{"compound": "Co2LiO10P3", "space_group": "No. 11", "method": "r2SCAN+U", "elastic constant (C11) [GPa]": 164, "elastic constant (C12) [GPa]": 78.3, "elastic constant (C13) [GPa]": 82.4, "elastic constant (C22) [GPa]": 166, "elastic constant (C23) [GPa]": 62.2, "elastic constant (C33) [GPa]": 277}